Calculated properties

| formula | theory | result |
|---|---|---|
| threefold-coordinated oxygen vacancy adjacent to Ti and Al in HfO₂ at Δμ(O) = −0.4 eV | VASP (HSE06 single points, Freysoldt) | energy depth of the first captured electron 2.33 eV; effective Hubbard U of the defect 1.29 eV; Eb 1.71 eV |
| threefold-coordinated oxygen vacancy adjacent to Nb and Sr in ZrO₂ at Δμ(O) = −1 eV | hybrid DFT (HSE06) | energy depth of the first captured electron 1.97 eV; structural relaxation energy associated with the first electron 0.981 eV; effective Hubbard U of the defect 0.630 eV; Eb 1.84 eV |